{"formula": "a-Ti33.33O66.67", "case": "substitutional europium on the titanium site, mean value for the sites sampled", "xc": "HSE", "remark": "this method failed its lab check; a learned potential made the glass", "acceptor ionization energy (0/1-) [eV]": 1.12, "(0/1-) defect level below the bottom of the conduction band [eV]": 3.12, "(1-/2-) defect level above the top of the valence band [eV]": 3.75, "(1-/2-) defect level below the bottom of the conduction band [eV]": 0.49}
{"formula": "PdB2O4", "sg": "#122", "case": "substitutional sulfur on the oxygen site, Wyckoff position 16e at (0.07, 0.66, 0.25)", "xc": "r2SCAN with HSE06 band edges", "(1+/0) defect level above the top of the valence band [eV]": 1.04, "donor ionization energy (1+/0) [eV]": 1.88}
{"formula": "silver zinc indium telluride (AgZn2InTe4)", "sg": "#121", "case": "missing tellurium atom", "xc": "DD-RSH-CAM", "(2+/0) defect level above the top of the valence band [eV]": 0.44, "(2+/0) defect level below the bottom of the conduction band [eV]": 1.45, "(0/2-) defect level above the top of the valence band [eV]": 1.63, "(0/2-) defect level below the bottom of the conduction band [eV]": 0.26}
{"formula": "zinc-blende indium phosphide", "case": "substitutional oxygen on the phosphorus site", "xc": "r2SCAN+rVV10 with HSE06 band edges", "(1+/0) defect level above the top of the valence band [eV]": 0.99, "donor ionization energy (1+/0) [eV]": 0.42, "acceptor ionization energy (0/1-) [eV]": 1.33, "(0/1-) defect level below the bottom of the conduction band [eV]": 0.09}
{"formula": "β-tin tetraborate", "case": "oxygen interstitial", "xc": "DD-RSH-CAM", "(1+/0) defect level above the top of the valence band [eV]": 1.04, "donor ionization energy (1+/0) [eV]": 4.85, "(0/2-) defect level above the top of the valence band [eV]": 3.21, "(0/2-) defect level below the bottom of the conduction band [eV]": 2.68}
{"formula": "Al2TeSe2", "sg": "#109", "case": "tellurium antisite on the selenium site", "xc": "r2SCAN+rVV10 with HSE06 band edges", "remark": "further charges may be stable", "(0/2-) defect level above the top of the valence band [eV]": 3.10, "(0/2-) defect level below the bottom of the conduction band [eV]": 0.19}
{"formula": "indium gallium nitride (In3GaN4)", "sg": "#8", "case": "substitutional magnesium on the gallium site", "xc": "DD-RSH-CAM", "acceptor ionization energy (0/1-) [eV]": 0.06, "(0/1-) defect level below the bottom of the conduction band [eV]": 0.92}
{"formula": "BaP4Te2", "sg": "#62", "case": "substitutional carbon on the phosphorus site, Wyckoff 8d, x = 0.07, y = 0.01, z = 0.46", "xc": "HSE", "(3+/1+) defect level above the top of the valence band [eV]": 0.20, "(3+/1+) defect level below the bottom of the conduction band [eV]": 1.50, "(1+/0) defect level above the top of the valence band [eV]": 0.24, "donor ionization energy (1+/0) [eV]": 1.47, "acceptor ionization energy (0/1-) [eV]": 0.54, "(0/1-) defect level below the bottom of the conduction band [eV]": 1.17}
{"formula": "BaGe2O5", "sg": "Cmce", "case": "interstitial Ba", "xc": "HSE", "(2+/1+) defect level above the top of the valence band [eV]": 2.36, "(2+/1+) defect level below the bottom of the conduction band [eV]": 1.55, "(1+/0) defect level above the top of the valence band [eV]": 2.78, "donor ionization energy (1+/0) [eV]": 1.13}
{"formula": "AgCd2AlO4", "sg": "I-42m", "case": "In on Cd's site", "xc": "DD-RSH-CAM", "(1+/0) defect level above the top of the valence band [eV]": 2.44, "donor ionization energy (1+/0) [eV]": 0.02}
{"formula": "ScNbO4", "sg": "Pnc2", "case": "Sc on Nb's site", "xc": "r2SCAN with HSE06 band edges", "remark": "further charges may be stable", "(1+/1-) defect level above the top of the valence band [eV]": 0.99, "(1+/1-) defect level below the bottom of the conduction band [eV]": 3.93, "(1-/2-) defect level above the top of the valence band [eV]": 1.35, "(1-/2-) defect level below the bottom of the conduction band [eV]": 3.57}
{"formula": "CaCu2O4", "sg": "I41/a", "case": "interstitial Cu", "xc": "r2SCAN with HSE06 band edges", "(3+/2+) defect level above the top of the valence band [eV]": 0.03, "(3+/2+) defect level below the bottom of the conduction band [eV]": 2.24, "(2+/1+) defect level above the top of the valence band [eV]": 1.32, "(2+/1+) defect level below the bottom of the conduction band [eV]": 0.95, "(1+/0) defect level above the top of the valence band [eV]": 2.11, "donor ionization energy (1+/0) [eV]": 0.16}
{"formula": "MgGeN2 (magnesium germanium nitride)", "sg": "#8", "case": "germanium antisite on the nitrogen site, crystallographic site 2a located at 0.2, 0, 0.09", "xc": "DD-RSH-CAM", "remark": "further charges may be stable", "(3+/2+) defect level above the top of the valence band [eV]": 0.04, "(3+/2+) defect level below the bottom of the conduction band [eV]": 3.35, "(2+/1+) defect level above the top of the valence band [eV]": 0.65, "(2+/1+) defect level below the bottom of the conduction band [eV]": 2.75, "(1+/0) defect level above the top of the valence band [eV]": 1.20, "donor ionization energy (1+/0) [eV]": 2.20}
{"formula": "CaTiTeO6", "sg": "#149", "case": "substitutional lithium on the calcium site", "xc": "HSE", "acceptor ionization energy (0/1-) [eV]": 0.82, "(0/1-) defect level below the bottom of the conduction band [eV]": 3.47}
{"formula": "HfZrO4 (HZO)", "sg": "#7", "case": "defect pair of substitutional gallium on the hafnium site and substitutional magnesium on the hafnium site, long-range-ordered alloy", "xc": "r²SCAN", "remark": "the host may rearrange around Ga_Hf–Mg_Hf(0); the host may rearrange around Ga_Hf–Mg_Hf(-1)", "acceptor ionization energy (0/1-) [eV]": 0.54}
{"formula": "B-tantalum pentoxide", "case": "magnesium at an interstitial site", "xc": "DD-RSH-CAM", "remark": "further charges may be stable", "(2+/1+) defect level above the top of the valence band [eV]": 4.99, "(2+/1+) defect level below the bottom of the conduction band [eV]": 0.71}
{"formula": "Cd4SeS3", "sg": "#160", "case": "missing sulfur atom, crystallographic site 3a located at 0, 0, 0.56", "xc": "r2SCAN+rVV10 with HSE06 band edges", "remark": "further charges may be stable", "(2+/0) defect level above the top of the valence band [eV]": 0.84, "(2+/0) defect level below the bottom of the conduction band [eV]": 0.87}
{"formula": "Lu2Sn2O7 (lutetium stannate)", "sg": "#227", "case": "substitutional nitrogen on the oxygen site, 48f site, fractional coordinates 0.41, 0.12, 0.12", "xc": "r2SCAN with HSE06 band edges", "acceptor ionization energy (0/1-) [eV]": 1.98, "(0/1-) defect level below the bottom of the conduction band [eV]": 2.44}
{"formula": "amorphous SrTiO3", "case": "F on O's site, mean over sites", "xc": "HSE", "remark": "this method failed its lab check; a learned potential made the glass; the carrier often lies away from the defect", "acceptor ionization energy (0/1-) [eV]": 3.91, "(0/1-) defect level below the bottom of the conduction band [eV]": 0.89, "(1+/1-) defect level above the top of the valence band [eV]": 3.94, "(1+/1-) defect level below the bottom of the conduction band [eV]": 0.87}
{"formula": "PdGeS3", "sg": "#12", "case": "germanium antisite on the palladium site", "xc": "HSE", "remark": "further charges may be stable", "(1+/0) defect level above the top of the valence band [eV]": 0.79, "donor ionization energy (1+/0) [eV]": 1.44}
{"formula": "Sr7Hf(BO3)6", "sg": "R-3", "case": "B vacancy", "xc": "HSE", "(1-/3-) defect level above the top of the valence band [eV]": 3.35, "(1-/3-) defect level below the bottom of the conduction band [eV]": 2.78}
{"formula": "magnesium zinc oxide (MgZn7O8)", "sg": "#8", "case": "missing zinc atom, crystallographic site 2a located at 0.09, 0, 0.67", "xc": "r2SCAN with HSE06 band edges", "(1-/2-) defect level above the top of the valence band [eV]": 1.57, "(1-/2-) defect level below the bottom of the conduction band [eV]": 1.25}
{"formula": "CaAl2O(BO3)2", "sg": "R-3c", "case": "Al on Ca's site", "xc": "HSE", "(1+/0) defect level above the top of the valence band [eV]": 5.02, "donor ionization energy (1+/0) [eV]": 1.57, "acceptor ionization energy (0/1-) [eV]": 5.38, "(0/1-) defect level below the bottom of the conduction band [eV]": 1.20}
{"formula": "baddeleyite-type hafnium oxide", "case": "defect pair of substitutional carbon on the oxygen site and copper at an interstitial site", "xc": "HSE", "remark": "a level of C_O–Cu_i may be missing", "acceptor ionization energy (0/1-) [eV]": 2.87, "(0/1-) defect level below the bottom of the conduction band [eV]": 2.81}